First-principles data

Within r2SCAN+rVV10, a (001)-oriented surface of CuLaTe<sub>2</sub> [P2<sub>1</sub>/c] is found to have a surface energy of 0.56 J/m².
A (110)-oriented surface of RhZnF<sub>5</sub> [C2/c] (top layer Zn, then F) was studied in r2SCAN, where its surface energy equals 0.51 J/m².
A (01-15)-oriented surface of Mn<sub>3</sub>ZnO<sub>7</sub> [R-3] (top layer O, then O, Zn, O (out of MnO<sub>2</sub>), MnO (out of MnO<sub>2</sub>), Mn, O and MnO) was studied in r2SCAN+U, where its surface energy equals 1.08 J/m².
Within PBEsol, a (21-30)-oriented surface of Be<sub>3</sub>CoCr<sub>3</sub>B<sub>2</sub> [P-62m] is found to have a surface energy of 3.33 J/m².
A (02-21)-oriented surface of ZnRu<sub>15</sub>MnGe<sub>15</sub> [R3] was studied in r2SCAN, where its surface energy equals 1.72 J/m².
A (110)-oriented surface of W<sub>2</sub>VSi<sub>6</sub> [I4/mmm] was studied in r2SCAN, where its surface energy equals 2.38 J/m².
Within r2SCAN, a (100)-oriented surface of β-Cu<sub>4</sub>BaS<sub>3</sub> (top layer Cu4BaS3, then Cu4BaS3) is found to have a surface energy of 0.53 J/m².
The (011) surface of YMnAl [Imma] was studied in r2SCAN, where its surface energy equals 1.42 J/m².
Within r2SCAN, a (201)-oriented surface of Nb<sub>2</sub>Ta<sub>2</sub>C<sub>3</sub> [C2/m] is found to have a surface energy of 2.36 J/m².
Within r2SCAN+rVV10, the (12-30) facet of Mo₃AuTe₃ [P6₃/m] (remark: perhaps lowered by a distortion) is found to have a surface energy of 0.36 J/m².
The (110) surface of ThCo2Ni3 [Cmmm] was studied in r2SCAN, where its surface energy equals 2.02 J/m².
The (11-20) surface of KNaPH [P3m1] (7.4 Å film) was studied in MACE-MPA-0 (machine-learned potential), where its surface energy equals 0.36 J/m².